{"compound": "strontium dialuminate", "space_group": "No. 15", "method": "the RPA on formation and cohesion (on r2SCAN's orbitals)", "cohesive energy E_coh from ACFDT-RPA [eV/atom]": 6.03, "RPA formation energy [eV/atom]": -3.39}
{"compound": "ScHfPt6", "space_group": "No. 166", "method": "the RPA on formation and cohesion (on r2SCAN's orbitals)", "cohesive energy E_coh from ACFDT-RPA [eV/atom]": 6.61, "RPA formation energy [eV/atom]": -1.14}